First-principles data

DFT-r2SCAN predicts that OsSi₂P₄(0 1 1) surface [#9] (remark: may be polar) has a specific surface energy of 1.44 J/m2.
DFT-r2SCAN predicts that ZrTi₂Mn₃(022̄1) surface [#160] has a specific surface energy of 1.85 J/m2.